half-Heusler TaPtGa, T = 300 K / r²SCAN / median free path (heat carriers): 74 nm / median speed (heat carriers): 2.2 km/s / median lifetime (heat carriers): 29 ps
rosiaite-type strontium metaantimonate, T = 600 K / r²SCAN / median free path (heat carriers): 16 nm / median speed (heat carriers): 2.7 km/s / median lifetime (heat carriers): 6.0 ps